DFT results

compound, symmetry, theory, remark, result
HfRh3B, Pm-3m, r2SCAN + SOC, "The undoped crystal's own electrons and holes change the coefficient by 10 μV/K or more up to 10²⁰ per cm³ at 300 K, up to 10²¹ at 600 K and up to 10²¹ at 900 K, and the second set's often at heavier doping and lower temperature too. Those values, of which some even have their sign reversed, hang on the gap, and on giving electrons and holes the same relaxation time. r2SCAN usually makes a gap too narrow. HSE06 gives these bands a gap of 0.11 eV", intrinsic carrier conc. (T = 300 K) 1.6e+19 cm^-3; intrinsic carrier conc. (T = 600 K) 5.8e+19 cm^-3; intrinsic carrier conc. (T = 900 K) 1.3e+20 cm^-3
tetragonal BCuHg2S4, I-4, HSE06 + SOC, -, intrinsic carrier conc. (T = 900 K) 2.1e+16 cm^-3
rhombohedral CuIn4S8Sb, R3m, r2SCAN + SOC, "The undoped crystal's own electrons and holes change the coefficient by 10 μV/K or more up to 10²⁰ per cm³ at 300 K, up to 10²⁰ at 600 K and up to 10²¹ at 900 K, and the second set's often at heavier doping and lower temperature too. Those values, of which some even have their sign reversed, hang on the gap, and on giving electrons and holes the same relaxation time. r2SCAN usually makes a gap too narrow. HSE06 gives these bands a gap of 0.36 eV", intrinsic carrier conc. (T = 300 K) 9.5e+18 cm^-3; intrinsic carrier conc. (T = 600 K) 3e+19 cm^-3; intrinsic carrier conc. (T = 900 K) 5.6e+19 cm^-3